Calculated properties

r²SCAN gives orthorhombic Sr2BeHfS5 [#36] a hafnium 5d occupation number per atom of 2.5, a sulfur 3p occupation number per atom of 5.0 and a DOS-weighted average of E − E_VBM over occupied S 3p states of -2.07 eV. r²SCAN predicts that tetragonal MgInAlS4 [#82] has an indium 5s occupation number per atom of 0.9, a DOS-weighted average of E − E_VBM over occupied In 5s states of -5.78 eV, an indium 5p occupation number per atom of 1.5, an aluminum 3p occupation number per atom of 1.6, a sulfur 3p occupation number per atom of 4.9 and a DOS-weighted average of E − E_VBM over occupied S 3p states of -1.72 eV.